First-principles data

Q: What does hybrid DFT (HSE06) give for MoNb2SiTe6 [Pnma, orthorhombic]?
A: The computed band gap is 0.90 eV.

Q: What does DFT (r2SCAN) give for Al6Ge5 [R-3c, rhombohedral]?
A: The position of the strongest Raman peak is 213 1/cm, the percent of the area under the Raman spectrum due to the strongest band is 50, the scattering efficiency of the strongest Raman-active phonon is 220000 ×10⁻⁹ per cm per sr, the differential Raman cross section per unit volume summed over all lines is 430000 ×10⁻⁹ per cm per sr and the mean optical dielectric constant is 27.41.

Q: What does DFT (r2SCAN) give for Sn5InLa2 [Pbam, orthorhombic]?
A: The reflectivity at 450 nm is 66 %, the reflectivity at 550 nm is 71 %, the reflectivity at 633 nm is 72 % and the reflectivity at 650 nm is 72 %.

Q: What does G0W0 with spin-orbit coupling give for Mg2Sn3O8 [P63mc]?
A: The computed band gap is 4.70 eV.

Q: What does r2SCAN with spin–orbit coupling give for Ag2Te [P212121] (remark: The undoped crystal's own electrons and holes change the coefficient by 10 μV/K or more up to 10²⁰ per cm³ at 300 K, up to 10²⁰ at 600 K and up to 10²⁰ at 900 K, and the second set's often at heavier doping and lower temperature too. Those values, of which some even have their sign reversed, hang on the overlap, and on giving electrons and holes the same relaxation time. r2SCAN can close a real gap. HSE06 gives these bands no gap)?
A: The Seebeck coefficient S (undoped, DOS scattering, 300 K) is -37 uV/K, the Seebeck coefficient S (undoped, DOS scattering, 600 K) is -55 uV/K and the Seebeck coefficient S (undoped, DOS scattering, 900 K) is -57 uV/K.

Task: estimate the r2SCAN+U result for TaMnCa2O6 [P-1, triclinic].
Answer: elastic constant C44 106 GPa, elastic constant C55 90.6 GPa, elastic constant C66 73.0 GPa, elastic constant C14 4.7 GPa, elastic constant C15 -9.7 GPa and elastic constant C16 -24.3 GPa

Task: estimate the hybrid DFT (HSE06) result for Mn migration by the interstitial mechanism in Y2O3 [Ia-3] (bixbyite, charge +3, unpaired electrons: 4) (remark: r2SCAN's barrier changed by -0.33 eV from the smaller supercell to the larger, so it may not be converged in the cell's size).
Answer: E_mig for 3D diffusion 1.07 eV

Q: What does r2SCAN+rVV10 give for Ca3In2As4 [Pnnm] (at 600 K)?
A: The frequency below which phonons contribute 50% of κL is 42 1/cm and the frequency below which phonons contribute 90% of κL is 158 1/cm.

Task: estimate the r2SCAN+rVV10 result for HgCu2GeSe2S2 [C2, monoclinic].
Answer: ΔEf -0.33 eV atom⁻¹

Q: What does r2SCAN with spin–orbit coupling give for hole transport in PdTiGe [Pnma, orthorhombic] (remark: The undoped crystal's own electrons and holes change the coefficient by 10 μV/K or more up to 10²⁰ per cm³ at 300 K, up to 10²¹ at 600 K and up to 10²¹ at 900 K, and the second set's often at heavier doping and lower temperature too. Those values hang on the overlap, and on giving electrons and holes the same relaxation time. HSE06 gives these bands no gap)?
A: The max. power factor/τ (T = 300 K) is 18 ×10¹⁰ W/(m K² s), the max. power factor/τ (T = 600 K) is 22 ×10¹⁰ W/(m K² s) and the max. power factor/τ (T = 900 K) is 15 ×10¹⁰ W/(m K² s).

Task: estimate the DFT (r2SCAN) result for the V8TiHf3(20-1) surface [Cm, monoclinic].
Answer: surface energy per unit area 1.99 J m⁻²

Q: What does r2SCAN with HSE06 band edges give for P on Ga's site in Ga3AlP4 [P-43m]?
A: The number of unpaired spins in charge state +2 is 0.00, the number of unpaired spins in charge state +1 is 1, the number of unpaired spins in charge state 0 is 0.00 and the number of unpaired spins in charge state -1 is 1.

Task: estimate the DFT (r2SCAN) result for AgCrHfS4 [Cm].
Answer: magnitude of ms(Cr) with SOC 2.76 μB

Q: What does HSE06 with spin–orbit coupling give for hole transport in SiNF [Pmn21, orthorhombic]?
A: The max. power factor/τ (T = 300 K) is 10 ×10¹⁰ W/(m K² s), the max. power factor/τ (T = 600 K) is 28 ×10¹⁰ W/(m K² s) and the max. power factor/τ (T = 900 K) is 46 ×10¹⁰ W/(m K² s).

Q: What does DFT (r2SCAN) give for amorphous P10As8Se66Te16 (remark: a learned potential made the glass)?
A: The low-frequency dielectric constant is 14.959.

Task: estimate the DFT (r2SCAN) result for Ag5Sr2Li5 [Pmmm, orthorhombic].
Answer: volume per atom 21.6 Å³ per atom

Q: What does DFT-PBEsol give for Al8Pt3Ni [Pm-3m, cubic]?
A: The lowest optical-branch frequency at the BZ center (negative for an imaginary mode) is 104.7 1/cm.

Q: What does DFT (r2SCAN) give for Np2FeKS4 [Cmcm, orthorhombic]?
A: The electron effective mass along a is 0.20 mₑ and the c-axis electron effective mass is 2.3 mₑ.

Q: What does DFT (r2SCAN) give for ZnNiLu2 [Fm-3m, cubic]?
A: The electron MFP at room temperature is 6.242 nm.

Task: estimate the r2SCAN with spin–orbit coupling result for hole transport in MgSrBaP2 [Cmc21, orthorhombic].
Answer: max. power factor/τ (T = 300 K) 8.9 ×10¹⁰ W/(m K² s), max. power factor/τ (T = 600 K) 22 ×10¹⁰ W/(m K² s) and max. power factor/τ (T = 900 K) 33 ×10¹⁰ W/(m K² s)

Q: What does perturbation theory (r2SCAN) give for In3KSe4 [I422, tetragonal] (temperature: 600, bands: hse06, carriers: electrons, doping: 19)?
A: The ion-clamped dielectric constant passed to AMSET is 7.7.

Task: estimate the PBE0 result for the carbon–magnesium complex (CO–MgGa) in monoclinic Ga2O3 (remark: the host may rearrange around C_O–Mg_Ga(+1); the host may rearrange around C_O(+2)).
Answer: binding energy (C_O•• + Mg_Ga′ -> (C_O-Mg_Ga)•, positive if bound) 0.87 eV

Q: What does r2SCAN+rVV10 give for C16H10AgF6N4O2Sb [P-1, triclinic]?
A: The shortest Ag–N bond length is 2.20 angstrom.

Task: estimate the DFT (r2SCAN) result for La12Fe6Ga [Im-3].
Answer: density 6.40 g cm⁻³

Task: estimate the r2SCAN shifted to the HSE06 gap result for cubic ZnSe.
Answer: α_dir(589 nm) 0.00 per μm and ideal solar conversion efficiency of a 0.5 micron thick PV cell without phonon-assisted absorption 13.1 %

Q: What does r2SCAN with spin–orbit coupling give for AgCuS [Cmcm] (remark: The undoped crystal's own electrons and holes change the coefficient by 10 μV/K or more up to 10¹⁹ per cm³ at 600 K and up to 10²⁰ at 900 K, and the second set's often at heavier doping and lower temperature too. Those values, of which some even have their sign reversed, hang on the gap, and on giving electrons and holes the same relaxation time. r2SCAN usually makes a gap too narrow. HSE06 gives these bands a gap of 1.03 eV)?
A: The σaa/τ at zero doping and T = 300 K is 0.0013 ×10¹⁸ per Ω m s, the σaa/τ at zero doping and T = 600 K is 0.20 ×10¹⁸ per Ω m s, the σaa/τ at zero doping and T = 900 K is 1.5 ×10¹⁸ per Ω m s and the undoped electrical conductivity over relaxation time along the b axis at 900 K is 0.86 ×10¹⁸ per Ω m s.

Task: estimate the DFT (r2SCAN) result for MnBeS2 [I-42d, tetragonal] (under 3 GPa pressure).
Answer: lattice parameter a 5.238 angstrom, lattice constant c 9.871 angstrom, density 3.141 g cm⁻³, mean NN distance 2.166 angstrom, minimum distance from S to its nearest neighbors 2.099 angstrom and longest S bond length in the first coordination shell 2.368 angstrom

Q: What does DFT (r2SCAN) give for AgTi2(PO4)3 [R-3c]?
A: The average self-force constant of Ag is 42 N/m, the average self-force constant of Ti is 375 N/m, the average self-force constant of P is 970 N/m and the average self-force constant of O is 345 N/m.

Q: What does r2SCAN+U+rVV10 give for β-K2SO4-type CoRb2Cl4?
A: The effective density of states for holes at room temperature is 2.4e+20 cm^-3, the valence-band separation Ev1 − Ev2 within the VBM spin channel is 0.00 eV and the absolute energy difference between the majority- and minority-spin VBMs is 0.07 eV.

Task: estimate the DFT (r2SCAN) result for Zn2TiY [P4/mmm, tetragonal].
Answer: net spin moment 0.00 Bohr magnetons per atom

Q: What does r2SCAN+rVV10 give for Ga2HgLi2I6 [P-1, triclinic]?
A: The mean atoms-in-molecules (AIM) charge on Li is 0.89 e, the mean atoms-in-molecules (AIM) charge on Hg is 0.00 e, the mean atoms-in-molecules (AIM) charge on Ga is 0.83 e and the mean atoms-in-molecules (AIM) charge on I is -0.57 e.

Task: estimate the hybrid DFT (HSE06) result for Li3RuLa2 [R-3m, rhombohedral] (cell parameters taken from La2RuZn3).
Answer: electronic DOS in a window of about ±0.2 eV centered on the Fermi energy 0.633 states/eV per atom